monoclinic La2O4 (space group #12)
functional: r2SCAN meta-GGA
m_h* (∥ b): 1.5 m_0
hole mass 25° off the a-axis: 2.4 m_0
hole effective mass at 25 degrees from the direction perpendicular to the ab plane: 12 m_0

monoclinic WVCa2O6 (space group #14)
functional: r²SCAN+U
m_h* (∥ b): 3.4 m_0
hole mass 2° off the a-axis: 6.2 m_0
hole effective mass at 2 degrees from the direction perpendicular to the ab plane: 9.6 m_0

monoclinic La2NIBr2 (space group #12)
functional: r²SCAN+rVV10
m_h* (∥ b): 0.84 m_0

orthorhombic V2NbTlO8 (space group #62)
functional: r2SCAN meta-GGA
hole effective mass along [100]: 5.9 m_0
m*_h,∥c: 8.5 m_0
m_h* (∥ b): 10 m_0

monoclinic FeCo3O8 (space group #9)
functional: r²SCAN+U
hole mass 15° off the a-axis: 4.8 m_0
hole effective mass at 15 degrees from the direction perpendicular to the ab plane: 7.8 m_0
m_h* (∥ b): 14 m_0

tetragonal ReRb3H8 (space group #121)
functional: r2SCAN meta-GGA
basal-plane hole effective mass: 14 m_0
m*_h,∥c: 13 m_0

orthorhombic NH4RbSO4 (space group #62)
functional: r2SCAN meta-GGA
hole effective mass along [100]: 5.5 m_0
m_h* (∥ b): 23 m_0
m*_h,∥c: 47 m_0

monoclinic RhNiSr2O6 (space group #14)
functional: r²SCAN+U
hole effective mass at 5 degrees from the direction perpendicular to the ab plane: 1.7 m_0
hole mass 5° off the a-axis: 8.4 m_0
m_h* (∥ b): 17 m_0

tetragonal TiZnK2Se4 (space group #82)
functional: r²SCAN+rVV10
basal-plane hole effective mass: 1.8 m_0
m*_h,∥c: 2.5 m_0

Ca2PbF8 (space group C2/m)
functional: r2SCAN meta-GGA
m*_h,∥c: 3.3 m_0
m_h* (⊥ bc plane): 49 m_0

orthorhombic HgLiCsS2 (space group #67)
functional: r²SCAN+rVV10
m*_h,∥c: 1.6 m_0
m_h* (∥ b): 1.8 m_0
hole effective mass along [100]: 2.7 m_0

monoclinic CuMn5P4O16 (space group #4)
functional: r²SCAN+U
hole effective mass along [100]: 2.9 m_0
m_h* (∥ b): 4.3 m_0
effective mass of holes along c*: 39 m_0

monoclinic CrZn2Tl3F9 (space group #12)
functional: r²SCAN+U
hole mass 2° off the a-axis: 2.4 m_0
m_h* (∥ b): 10 m_0
hole effective mass at 2 degrees from the direction perpendicular to the ab plane: 29 m_0

orthorhombic TlCm3O6 (space group #36)
functional: r2SCAN meta-GGA
m*_h,∥c: 6.7 m_0
hole effective mass along [100]: 10 m_0
m_h* (∥ b): 11 m_0

trigonal BiPbSbO6 (space group #163)
functional: r2SCAN meta-GGA
basal-plane hole effective mass: 0.77 m_0
m*_h,∥c: 0.64 m_0

orthorhombic YbO2H2Cl (space group #62)
functional: r²SCAN+rVV10
m*_h,∥c: 1.0 m_0
hole effective mass along [100]: 4.7 m_0
m_h* (∥ b): 5.2 m_0

triclinic C17H26N2O9 (space group #1)
functional: r²SCAN+rVV10
hole effective mass along [100]: 3.5 m_0

orthorhombic C6H2CaO4S (space group #57)
functional: r²SCAN+rVV10
m_h* (∥ b): 0.92 m_0
hole effective mass along [100]: 4.5 m_0

orthorhombic PdK2TeSe (space group #44)
functional: r²SCAN+rVV10
m*_h,∥c: 0.37 m_0
hole effective mass along [100]: 1.2 m_0
m_h* (∥ b): 29 m_0

trigonal Co2BaF6 (space group #162)
functional: r²SCAN+U
basal-plane hole effective mass: 36 m_0
m*_h,∥c: 23 m_0

SrTcN3 (space group C2/c)
functional: r2SCAN meta-GGA
m_h* at 25° from [101]: 3.3 m_0
m_h* at 7° from [10−1]: 4.0 m_0
m_h* (∥ b): 6.2 m_0

CsMgTiF6 (space group Imma)
functional: r²SCAN+U
m_h* (∥ b): 13 m_0

monoclinic ZrGa2F6 (space group #12)
functional: r²SCAN+rVV10
hole effective mass along [100]: 0.34 m_0
m_h* (∥ b): 0.74 m_0

monoclinic SeOF2 (space group #4)
functional: r²SCAN+rVV10
hole mass 16° off the a-axis: 5.0 m_0
m_h* (∥ b): 5.0 m_0
hole effective mass at 16 degrees from the direction perpendicular to the ab plane: 14 m_0